HfV2C2N (space group P3m1) by PET-OMat-S (machine-learned potential) => unit cell volume 60.35 Å³, number of atoms in the cell 6
KH$_2$PO$_3$Se (space group Cm, #8) by r²SCAN => cell volume (Z = 2) 237.5 Å³
NiSe$_2$ (space group Pa$\bar{3}$, #205) by PET-OMAD-S (machine-learned potential) => unit cell volume 198.1 Å³, number of formula units Z 4
Y$_2$NiBr (space group Pnma, #62) by r2SCAN+rVV10 => conventional cell volume (Z = 4) 405.9 Å³
Mg4ZnCdO6 (space group C2/m) by Hartree-Fock => unit cell volume 240.2 Å³, number of formula units Z 2
MnSnF$_6$ (space group P$\bar{1}$, #2) by HSEsol => conventional cell volume (Z = 1) 123.2 Å³
Y2Ni2SiTe (space group R3m) by LDA => volume of the conventional unit cell (hexagonal axes) 339.1 Å³, number of formula units Z 3, volume per atom 18.84 Å³
WNi (space group Pmma) by PET-OMat-S (machine-learned potential) => volume of the conventional unit cell 53.37 Å³, number of atoms in the cell 4
Cu$_7$Zn$_4$Ge (space group P$\bar{1}$, #2) by r²SCAN => cell volume V (Z = 1) 149.2 Å³, volume per atom 12.43 Å³
ordered Mg$_{0.25}$Cd$_{0.75}$S (space group Pmn2$_1$, #31) by HSE06 => unit cell volume 395.7 Å³, number of atoms in the cell 16
CdPtAs2 (space group R3m) by PBE => cell volume V (hexagonal axes, Z = 3) 301.9 Å³
Sc$_4$Mg$_3$Fe (space group P4/mmm, #123) by r²SCAN => volume of the unit cell (Z = 1) 173.8 Å³
ReNCl2 (space group Imm2) by rev-vdW-DF2 => volume of the conventional unit cell 155.2 Å³, number of formula units Z 2
rock-salt YbS (space group Fm$\bar{3}$m, #225) by BEEF-vdW => unit cell volume (8 atoms) 182.1 Å³
Sc$_6$SnGeN (space group F$\bar{4}$3m, #216) by PBEsol => cell volume V 673.5 Å³, number of atoms in the cell 36
Mo$_2$CH (space group P4/mmm, #123) by r²SCAN => unit cell volume (4 atoms) 38.52 Å³